Computed values

[PET-OMAD-S (machine-learned potential)] CrB-type strontium monogermanide: unit-cell volume = 223.4 Å³, number of atoms in the cell = 8
[r²SCAN] orthorhombic CuSbS [No. 31]: cell volume (Z = 2) = 118.0 Å³, volume per atom = 19.67 Å³